Calculated properties

| compound | space group | case | theory | result |
|---|---|---|---|---|
| KSnSb | P63mc | temperature: 600, bands: hse06, carriers: electrons, doping: 19 | AMSET without the carriers' screening of phonons (r2SCAN's bands fitted to HSE06's, with spin-orbit coupling) | μ_e (AMSET, 600 K) 98 cm²/(V s); AMSET-calculated n-type mobility at 600 K along the axis with the second-highest mobility 113 cm²/(V s); Fröhlich scattering fraction for electrons in the impurity-free crystal at 600 K 87 %; polar optical phonon scattering rate of electrons in the pure crystal at 600 K 65.0 per ps; electron mobility at n = 10¹⁹ cm⁻³ and 600 K (AMSET) 84 cm²/(V s); electron conductivity σ_n at 600 K (10¹⁹ electrons/cm³, AMSET) 134 S/cm |
| HgZn2Se3 | Cc | - | AMSET without the carriers' screening of phonons (r2SCAN's bands fitted to HSE06's, with spin-orbit coupling) | μ_e (AMSET, 600 K) 166 cm²/(V s); maximum n-type power factor at 600 K (AMSET) 3.7 μW/(cm K²); S (AMSET, n_e = 10¹⁹ cm⁻³, T = 600 K) -132 uV/K; peak n-type ZT at 600 K with an assumed lattice thermal conductivity 0.19; AMSET-calculated n-type mobility at 600 K along the axis with the second-highest mobility 164 cm²/(V s); polar optical phonon scattering rate of electrons in the pure crystal at 600 K 85.7 per ps |
| GaAsSe | R-3m | temperature: 600, bands: hse06, carriers: electrons, doping: 19 | AMSET without the carriers' screening of phonons (r2SCAN's bands fitted to HSE06's, with spin-orbit coupling) | μ_e (AMSET, 600 K) 110 cm²/(V s); AMSET-calculated n-type mobility at 600 K along the axis with the second-highest mobility 122 cm²/(V s); Fröhlich scattering fraction for electrons in the impurity-free crystal at 600 K 75 %; polar optical phonon scattering rate of electrons in the pure crystal at 600 K 39.7 per ps; electron mobility at n = 10¹⁹ cm⁻³ and 600 K (AMSET) 79 cm²/(V s); electron conductivity σ_n at 600 K (10¹⁹ electrons/cm³, AMSET) 126 S/cm |
| ZnIn2GeN4 | Pmn21 | temperature: 600, bands: hse06, carriers: electrons, doping: 19 | AMSET without the carriers' screening of phonons (r2SCAN's bands fitted to HSE06's, with spin-orbit coupling) | μ_e (AMSET, 600 K) 219 cm²/(V s); AMSET-calculated n-type mobility at 600 K along the axis with the second-highest mobility 217 cm²/(V s); Fröhlich scattering fraction for electrons in the impurity-free crystal at 600 K 93 %; polar optical phonon scattering rate of electrons in the pure crystal at 600 K 45.8 per ps; electron mobility at n = 10¹⁹ cm⁻³ and 600 K (AMSET) 126 cm²/(V s); electron conductivity σ_n at 600 K (10¹⁹ electrons/cm³, AMSET) 202 S/cm |